r2SCAN+U run on CaFe₂O₂(PO₄)₂ [Fddd, no. 70] finished: 3d-projected local density of states at the Fermi level per eV per calcium atom = 0.001, 3d-projected local density of states at the Fermi level per eV per iron atom = 0.039, 3p-projected local density of states at the Fermi level per eV per phosphorus atom = 0.00, 2p-projected local density of states at the Fermi level per eV per oxygen atom = 0.036
HSE06 run on AgIr₂O₆ [P-31m, no. 162] finished: maximum absolute site-projected moment within Ir spheres = 0.80 μ_B, maximum absolute site-projected moment within O spheres = 0.32 μ_B
r2SCAN run on MgNb2S4 [Pnnm], at 600 K finished: 50% thermal conductivity accumulation frequency at 100 nm grain size = 111 cm-1, 90% thermal conductivity accumulation frequency at 100 nm grain size = 173 cm-1
MS1 run on Ba₄PdSeI₂ [P2/m, no. 10], neutral interstitial Pd (Pdᵢ), cell size N_atoms = 32 finished: near-Fermi-level density of states (DOS, window half-width ≈ 0.4 eV) = 0.585 states/eV per atom
r2SCAN run on Mg₂Au₄GaSn [R-3m, no. 166] finished: theoretical band gap with SOC = 0.00 eV
r2SCAN+rVV10 run on K₂LiSrCl₅ [Cmc2₁, no. 36] finished: NN Li–Cl separation = 2.32 Å, NN Sr–Cl separation = 2.86 Å, NN K–Cl separation = 3.05 Å
HSE06 run on NaCuTiSe₃ [P2₁/m, no. 11] finished: theoretical minimum direct band gap = 0.73 eV, theoretical band gap with SOC = 0.62 eV, theoretical lowest direct energy gap with spin–orbit effects = 0.70 eV
r2SCAN run on BaCu₄SeS₂ [P4/mmm, no. 123] finished: conduction-band effective mass = 0.36 mₑ
r2SCAN run on Nd₂Zn₁₅Ge₂ [R-3m, no. 166] finished: elastic constant C11 = 134 GPa, elastic constant C12 = 65.4 GPa, elastic constant C13 = 51.4 GPa, elastic constant C33 = 186 GPa, elastic constant C44 = 61.7 GPa, elastic constant C14 = 3.3 GPa
r2SCAN run on CoSi₃P₃(001) slab [P2₁, no. 4], P termination above SiP finished: E_CBM − ESS (lowest unoccupied surface state) = 0.37 eV, direction-averaged surface stress (tensile positive) = 1.6 N/m
r2SCAN run on Ag₂VO₂(AsO₄) [P-1, no. 2] finished: ΔE_hull = 1 meV/atom, cohesion energy = 4.45 eV atom⁻¹, calculated density = 5.56 g/cc
r2SCAN run on Na2Er2HfS6 [C2/m] finished: formation energy from the elements = -2.05 eV atom⁻¹
r2SCAN+rVV10 with HSE06 band edges run on h-BN, F in an interstitial position (Fᵢ) (remark: further charges may be stable) finished: ε(0/−) − Ev = 1.44 eV, Ec − ε(0/−) = 4.08 eV
r2SCAN+rVV10 with HSE06 band edges run on 1T-PtTe₂(0001) deposited on cubic Ag₂O(100) (remark: this method failed a lab check: a barrier's change between two metals on one substrate) finished: electron Schottky barrier = 0.322 eV, hole Schottky barrier = 0.708 eV
HSE06 run on LuCoC₂ [Amm2, no. 38] finished: Co spin magnetic moment ms = 0.00 μ_B
r2SCAN+rVV10 run on HfFePd₆ [P6₃/mmc, no. 194] finished: near-Fermi-level density of states (DOS, window half-width ≈ 0.4 eV) = 0.447 states/eV per atom, spin polarisation in the vicinity of the Fermi level = -22.59 %, highest spin magnetic moment among all atomic sites = 3.668 μ_B